Calculated properties

1. Co₂MoO₄(TeO₃) in R3: r²SCAN+U+rVV10 (remark: the magnetic order is undecided) total magnetic moment 6.00 μB per formula unit
2. Li2ZrTeO6 in R-3: DFT (r2SCAN) magnetic moment 0.00 μB/formula unit